Calculations on an oxygen interstitial in potassium thallium oxide KTlO2 in #166 with r²SCAN with HSE06 band edges yield a zero phonon line (electron capture at charge +1) of 1.09 eV and a relaxation energy (electron capture at charge +1) of 0.63 eV.
With r²SCAN+rVV10 with HSE06 band edges, we obtain for the selenium vacancy in sodium samarium selenide NaSmSe2 in #166 (remark: further charges may be stable) a zero phonon line (hole capture at charge +1) of 1.57 eV, a relaxation energy (hole capture at charge +1) of 0.66 eV, a mean phonon energy (hole capture at charge +1) of 17 meV, a lower bound on the Huang Rhys factor (hole capture at charge +1) of 38.8, a classical barrier to nonradiative capture (hole capture at charge +1) of 0.31 eV and an emission peak if radiative (hole capture at charge +1) of 0.91 eV.
With r²SCAN+rVV10 with HSE06 band edges, we obtain for substitutional chromium on the zinc site in zinc beryllium telluride Zn3BeTe4 in #215 a zero phonon line (electron capture at charge 0) of 1.43 eV, a relaxation energy (electron capture at charge 0) of 0.14 eV, a mean phonon energy (electron capture at charge 0) of 26 meV, a lower bound on the Huang Rhys factor (electron capture at charge 0) of 5.3, a classical barrier to nonradiative capture (electron capture at charge 0) of 3.07 eV and an emission peak if radiative (electron capture at charge 0) of 1.29 eV.
With r²SCAN with HSE06 band edges, we obtain for the fluorine vacancy in aluminum fluoride in #221 (remark: The perfect crystal gains by a distortion that a defect or a carrier set off in another calculation, so it is probably unstable at 0 K, and these numbers are for the undistorted form) a zero phonon line (hole capture at charge 0) of 6.98 eV, a relaxation energy (hole capture at charge 0) of 2.65 eV, a mean phonon energy (hole capture at charge 0) of 63 meV, a lower bound on the Huang Rhys factor (hole capture at charge 0) of 42.1, a classical barrier to nonradiative capture (hole capture at charge 0) of 1.76 eV and an emission peak if radiative (hole capture at charge 0) of 4.33 eV.
Calculations on substitutional selenium on the tellurium site in pyrite-type magnesium ditelluride with r²SCAN+rVV10 with HSE06 band edges yield a zero phonon line (hole capture at charge -1) of 1.53 eV, a relaxation energy (hole capture at charge -1) of 0.62 eV, a mean phonon energy (hole capture at charge -1) of 16 meV, a lower bound on the Huang Rhys factor (hole capture at charge -1) of 38.0, a classical barrier to nonradiative capture (hole capture at charge -1) of 0.33 eV and an emission peak if radiative (hole capture at charge -1) of 0.91 eV.
Calculations on the magnesium vacancy in ordered Mg0.125Cd0.875Te in #216 with r²SCAN+rVV10 with HSE06 band edges (remark: further charges may be stable) yield a zero phonon line (electron capture at charge -1) of 1.06 eV, a relaxation energy (electron capture at charge -1) of 0.31 eV, a mean phonon energy (electron capture at charge -1) of 11 meV, a lower bound on the Huang Rhys factor (electron capture at charge -1) of 27.9, a classical barrier to nonradiative capture (electron capture at charge -1) of 0.45 eV and an emission peak if radiative (electron capture at charge -1) of 0.75 eV.
With r²SCAN with HSE06 band edges, we obtain for Sr on K's site in K2UO4 in I4/mmm a zero phonon line (hole capture at charge 0) of 2.79 eV, a relaxation energy (hole capture at charge 0) of 0.35 eV, an emission peak if radiative (hole capture at charge 0) of 2.44 eV and an emission width at 300 K (hole capture at charge 0) of 0.32 eV.
With r²SCAN with HSE06 band edges, we obtain for interstitial N in Mg2NF in I41/amd a zero phonon line (hole capture at charge 0) of 1.98 eV, a relaxation energy (hole capture at charge 0) of 1.07 eV, a mean phonon energy (hole capture at charge 0) of 86 meV, a lower bound on the Huang Rhys factor (hole capture at charge 0) of 12.4, a classical barrier to nonradiative capture (hole capture at charge 0) of 0.19 eV and an emission peak if radiative (hole capture at charge 0) of 0.91 eV.
Calculations on Mg vacancy in olivine-type Mg2SiS4 in Pnma (site 4c at 0.23 0.25 0.49) with r²SCAN with HSE06 band edges (remark: further charges may be stable) yield a zero phonon line (electron capture at charge -1) of 2.64 eV, a relaxation energy (electron capture at charge -1) of 0.45 eV, a mean phonon energy (electron capture at charge -1) of 39 meV, a lower bound on the Huang Rhys factor (electron capture at charge -1) of 11.5, a classical barrier to nonradiative capture (electron capture at charge -1) of 2.64 eV and an emission peak if radiative (electron capture at charge -1) of 2.19 eV.
With r²SCAN+rVV10 with HSE06 band edges, we obtain for substitutional aluminum on the tin site in lithium tin selenide Li2SnSe3 in #9 a zero phonon line (electron capture at charge 0) of 1.39 eV, a relaxation energy (electron capture at charge 0) of 0.47 eV, a mean phonon energy (electron capture at charge 0) of 37 meV, a lower bound on the Huang Rhys factor (electron capture at charge 0) of 12.8, a classical barrier to nonradiative capture (electron capture at charge 0) of 0.45 eV and an emission peak if radiative (electron capture at charge 0) of 0.92 eV.
With HSE06, we obtain for interstitial Ti in BaTi4O9 in Pmmn (remark: further charges may be stable) a zero phonon line (hole capture at charge +3) of 3.35 eV, a relaxation energy (hole capture at charge +3) of 1.01 eV, a mean phonon energy (hole capture at charge +3) of 78 meV, a lower bound on the Huang Rhys factor (hole capture at charge +3) of 12.9, a classical barrier to nonradiative capture (hole capture at charge +3) of 1.35 eV and an emission peak if radiative (hole capture at charge +3) of 2.34 eV.
With r²SCAN with HSE06 band edges, we obtain for the silicon vacancy in Ag1 La3 S7 Si1 in #173 (remark: further charges may be stable) a zero phonon line (electron capture at charge +1) of 1.62 eV, a relaxation energy (electron capture at charge +1) of 0.67 eV, a mean phonon energy (electron capture at charge +1) of 23 meV, a lower bound on the Huang Rhys factor (electron capture at charge +1) of 28.9, a classical barrier to nonradiative capture (electron capture at charge +1) of 0.34 eV and an emission peak if radiative (electron capture at charge +1) of 0.95 eV.
Calculations on O vacancy in SbO2F in Cc (site 4a at 0.07 0.08 0.75) with r²SCAN with HSE06 band edges (remark: further charges may be stable) yield a zero phonon line (hole capture at charge 0) of 1.85 eV, a relaxation energy (hole capture at charge 0) of 1.20 eV, a mean phonon energy (hole capture at charge 0) of 26 meV, a lower bound on the Huang Rhys factor (hole capture at charge 0) of 46.7, a classical barrier to nonradiative capture (hole capture at charge 0) of 0.09 eV and an emission peak if radiative (hole capture at charge 0) of 0.64 eV.
With r²SCAN with HSE06 band edges, we obtain for Nd on Ca's site in Ca2PdO4 in Pbam (remark: further charges may be stable) a zero phonon line (hole capture at charge 0) of 1.70 eV, a relaxation energy (hole capture at charge 0) of 0.66 eV, a mean phonon energy (hole capture at charge 0) of 47 meV, a lower bound on the Huang Rhys factor (hole capture at charge 0) of 13.9, a classical barrier to nonradiative capture (hole capture at charge 0) of 0.41 eV and an emission peak if radiative (hole capture at charge 0) of 1.04 eV.
With DD-RSH-CAM, we obtain for interstitial Pd in C in Fd-3m a zero phonon line (hole capture at charge -1) of 4.15 eV, a relaxation energy (hole capture at charge -1) of 0.06 eV and an emission width at 300 K (hole capture at charge -1) of 0.13 eV.
With r²SCAN+rVV10 with HSE06 band edges, we obtain for hydrogen at an interstitial site in strontium tin sulfide Sr2SnS4 in #40 a zero phonon line (hole capture at charge -1) of 2.18 eV, a relaxation energy (hole capture at charge -1) of 1.31 eV, an emission peak if radiative (hole capture at charge -1) of 0.87 eV and an emission width at 300 K (hole capture at charge -1) of 0.66 eV.
With HSE06, we obtain for Pt on W's site in 2H-WSe2 in P63/mmc a zero phonon line (hole capture at charge -1) of 0.83 eV, a relaxation energy (hole capture at charge -1) of 0.08 eV, an emission peak if radiative (hole capture at charge -1) of 0.76 eV and an emission width at 300 K (hole capture at charge -1) of 0.15 eV.
Calculations on the oxygen vacancy in tricadmium silicate in #129 (2c site (0.25, 0.25, 0.89)) with r²SCAN with HSE06 band edges (remark: further charges may be stable) yield a zero phonon line (hole capture at charge +1) of 1.93 eV, a relaxation energy (hole capture at charge +1) of 0.99 eV, a mean phonon energy (hole capture at charge +1) of 33 meV, a lower bound on the Huang Rhys factor (hole capture at charge +1) of 29.9, a classical barrier to nonradiative capture (hole capture at charge +1) of 0.22 eV and an emission peak if radiative (hole capture at charge +1) of 0.94 eV.
With r²SCAN with HSE06 band edges, we obtain for Ti on Hf's site in HfO2 in Pca21 a zero phonon line (hole capture at charge -1) of 3.94 eV, a relaxation energy (hole capture at charge -1) of 0.93 eV, a mean phonon energy (hole capture at charge -1) of 69 meV, a lower bound on the Huang Rhys factor (hole capture at charge -1) of 13.4, a classical barrier to nonradiative capture (hole capture at charge -1) of 2.43 eV and an emission peak if radiative (hole capture at charge -1) of 3.01 eV.
Calculations on the tellurium vacancy in Cd1 Se1 Te4 Zn4 in #44 (4d position, fractional coordinates 0, 0.1, 0.28) with r²SCAN+rVV10 with HSE06 band edges yield a zero phonon line (hole capture at charge +1) of 1.10 eV, a relaxation energy (hole capture at charge +1) of 0.94 eV, a mean phonon energy (hole capture at charge +1) of 9 meV, a lower bound on the Huang Rhys factor (hole capture at charge +1) of 101.7 and a classical barrier to nonradiative capture (hole capture at charge +1) of 0.01 eV.
With r²SCAN with HSE06 band edges, we obtain for substitutional cobalt on the zinc site in zinc molybdenum oxide ZnMo2O7 in #4 a zero phonon line (electron capture at charge +1) of 2.97 eV, a relaxation energy (electron capture at charge +1) of 0.79 eV, a mean phonon energy (electron capture at charge +1) of 84 meV, a lower bound on the Huang Rhys factor (electron capture at charge +1) of 9.4, a classical barrier to nonradiative capture (electron capture at charge +1) of 1.49 eV and an emission peak if radiative (electron capture at charge +1) of 2.17 eV.
Calculations on the cesium vacancy in cesium praseodymium promethium sulfide Cs3Pr2PmS6 in #12 (Wyckoff site 4g, x = 0, y = 0.33, z = 0) with r²SCAN+rVV10 with HSE06 band edges (remark: further charges may be stable) yield a zero phonon line (electron capture at charge 0) of 2.59 eV, a relaxation energy (electron capture at charge 0) of 0.47 eV, a mean phonon energy (electron capture at charge 0) of 23 meV, a lower bound on the Huang Rhys factor (electron capture at charge 0) of 20.5, a classical barrier to nonradiative capture (electron capture at charge 0) of 2.38 eV and an emission peak if radiative (electron capture at charge 0) of 2.12 eV.